Simulation summary

tetragonal HfFeGe [P4/nmm], neutral point defect Fe(Ge), 24-site supercell by DFT (PBEsol) -> electron spin polarization in an energy window around EF -12.80 %, total magnetic moment per cell 2.974 Bohr magnetons, largest single-site spin moment (m_max) 1.243 Bohr magnetons
tetragonal SrCdBiH [P4/nmm] by r2SCAN+D4 (remark: doubtful) -> refractive index at 589 nm 4.689
monoclinic Bi(HSeO3)(SeO3) [Cc] by r2SCAN+D4 -> shear modulus G 18 GPa, E-modulus 43 GPa
rhombohedral Sc4RhPt2 [R-3m] by r2SCAN meta-GGA -> density of states at the Fermi level with spin-orbit coupling 0.37 per eV per atom, cohesive energy including spin-orbit coupling 5.65 eV per atom
orthorhombic MgCdTa4O12 [Cmmm] by HSE06 hybrid DFT -> magnetization M 0.00 μ_B/atom
orthorhombic Ga2AlN2P [Imm2], (010) in-plane biaxial strain of -0.5% by r2SCAN meta-GGA -> median photon energy hν for optical transitions 6.372 eV, strain energy 0.686 meV atom⁻¹, mean in-plane stress σ∥ (positive = tensile) -1.524 GPa
PtTe [R-3m], Te 3d5/2 core level by HSE06 hybrid DFT -> binding energy relative to the Fermi level 569.79 eV
tetragonal BaPtIrGa2 [I-4m2] by optB88-vdW -> E_f -0.69 eV per atom
FeOCl-type titanium nitride bromide, point defect Br(i) by r2SCAN+rVV10 with HSE06 band edges -> E_ZPL (hole capture, initial charge -1) 0.89 eV, classical barrier height Eb for nonradiative h⁺ capture at q = -1 0.00 eV
trigonal ordered Mg0.5Cd0.5S [P3m1], under uniaxial strain of -1% in the [1-100] direction by CHGNet 0.3.0+D3(BJ) (machine-learned potential) -> lowest optical phonon frequency at Γ (imaginary shown as negative) 31.30 cm⁻¹
cubic LaPt4Bi [F-43m] by HSE06 hybrid DFT -> theoretical band gap in the presence of spin-orbit coupling 0.00 eV
BaAu2Te2 [Pnma] by r2SCAN + SOC -> valence-band spin splitting 0.00 meV, coefficient α of the SOC-induced valence-band spin splitting 0.00 eV Å, spin-splitting energy ΔE (CB) 0.00 meV, linear spin-splitting coefficient of the conduction band 0.00 eV Å